Calculations on Ge3 Si2 Sn1 in I-4m2, No. 119 with revPBE yield a volume of the unit cell of 299.5 Å³ and a number of atoms in the cell of 12.
With r2SCAN+SOC, we obtain for Ta1 Ti1 W6 in Amm2, No. 38 a conventional cell volume (16 atoms) of 256.9 Å³.
Calculations on Ge3 Ni1 Y2 in P6/mmm, No. 191 with DFT-r2SCAN yield a unit cell volume of 235.2 Å³ and a number of atoms in the cell of 12.
Calculations on In3 S1 Sb1 Se1 in Cmcm, No. 63 with DFT-PBEsol yield a unit-cell volume of 592.6 Å³ and a number of formula units Z of 4.
Calculations on Cu1 Zn1 in P4/mmm, No. 123 with DFT-PBEsol yield a unit cell volume of 24.71 Å³ and a number of atoms in the cell of 2.
With DFT-PBEsol, we obtain for Ga2 Ir2 Ta2 Zr1 in R-3m, No. 166 a unit cell volume (hexagonal axes) of 374.4 Å³ and a number of atoms in the cell of 21.
Calculations on Pb1 Sb1 in R3m, No. 160 with rVV10 yield a cell volume (hexagonal axes) of 459.2 Å³ and a number of atoms in the cell of 12.
With r2SCAN+rVV10, we obtain for Br6 In2 Zr1 in P4/mnc, No. 128 a conventional cell volume (Z = 2) of 565.6 Å³ and a volume per atom of 31.42 Å³.
With WC, we obtain for AgAu2Sn in Cmc21 a volume of the unit cell (Z = 4) of 304.3 Å³.
Calculations on Cu1 Sb1 Se1 in Pmn21, No. 31 with vdW-DF-cx yield a unit-cell volume of 125.7 Å³, a number of formula units Z of 2 and a volume per atom of 20.95 Å³.
With r2SCAN+rVV10, we obtain for Ni4 Ta1 in R-3m, No. 166 a conventional cell volume (hexagonal axes, 15 atoms) of 182.5 Å³.
Calculations on Al4 B1 N4 Sb1 in R3m, No. 160 with DFT-r2SCAN yield a cell volume V (hexagonal axes) of 375.3 Å³ and a number of formula units Z of 3.
With DFT-HSE06, we obtain for Cu3 Li1 Te4 Zr1 in P-43m, No. 215 a unit cell volume of 238.6 Å³ and a number of atoms in the cell of 9.
With HSE06+D3(BJ), we obtain for SnMoS3Te in P3m1 a cell volume V of 125.5 Å³ and a number of formula units Z of 1.
Calculations on Au1 Ni1 in Pm-3m, No. 221 with DFT-HSE06 yield a cell volume V of 27.88 Å³ and a number of atoms in the cell of 2.
With MACE-MPA-0 (machine-learned potential), we obtain for Bi2 Mg4 O1 in I4/mmm, No. 139 a volume of the conventional unit cell of 284.1 Å³ and a number of formula units Z of 2.
Calculations on Sn2PbSiGe4 in Pm with DFT (LDA) yield a volume of the conventional unit cell of 207.3 Å³ and a number of formula units Z of 1.
With rigid-ion Morse (force field), we obtain for O7 Sc2 Ti2 in C2/m, No. 12 a conventional cell volume (Z = 2) of 290.6 Å³ and a volume per atom of 13.21 Å³.
Calculations on Al1 F6 H8 N2 Na1 in Fm-3m, No. 225 with DFT-r2SCAN yield a volume of the conventional unit cell of 585.4 Å³ and a number of atoms in the cell of 72.
With r2SCAN+SOC, we obtain for Ba1 Ga1 in Cmcm, No. 63 a volume of the conventional unit cell (8 atoms) of 278.2 Å³ and a volume per atom of 34.78 Å³.
With r2SCAN+rVV10, we obtain for Hf1 Mg2 Te4 in Cmmm, No. 65 a unit cell volume (14 atoms) of 407.5 Å³.
Calculations on ZnNiAs2O7 in P21/c with r2SCAN+U yield a unit cell volume (Z = 4) of 532.0 Å³.
Calculations on Ni2 Sb2 Sr1 Ti1 in R3m, No. 160 with MACE-MPA-0 (machine-learned potential) yield a unit-cell volume (hexagonal axes, 18 atoms) of 390.3 Å³.
With DFT-PBEsol, we obtain for Al3 C1 Hf6 N2 in C2/m, No. 12 a cell volume of 376.6 Å³ and a number of atoms in the cell of 24.